At the PBEsol+D3(BJ) level, LiNbO3-type ZnSnO3 (R3c, No. 161) (uniaxial strain ε = +0.75% along [0001]) shows a strain-induced change in total energy of 0.297 meV per atom and an applied uniaxial stress (σ > 0 for tension) of 1.363 GPa.
According to optB86b-vdW, Pb2SnSSe2 (P-3m1, No. 164) (+2% biaxial strain parallel to (10-10)) has a strain-induced change in total energy of 5.605 meV per atom and a mean in-plane stress σ∥ (positive = tensile) of 1.630 GPa.